First-principles data

RbK2Gd(PO4)2 (P-3m1); HSE06 hybrid DFT; calculated least direct gap 6.70 eV
K3LaEr2Se6 (C2/m); r²SCAN+rVV10 (remark: 4f levels left out); calculated least direct gap 2.79 eV
YS2 (yttrium disulfide) (C2/m); HSE06 hybrid DFT; calculated least direct gap 3.13 eV
Y3ONS2 (C2/m); HSE06 hybrid DFT; calculated least direct gap 3.35 eV